When Te substituting for S in Cu3AsS4 (space group P-43m) (1 in 16) is calculated with r2SCAN-L, the near-Fermi-level density of states (DOS, window half-width ≈ 0.4 eV) is 0.420 states/eV per atom.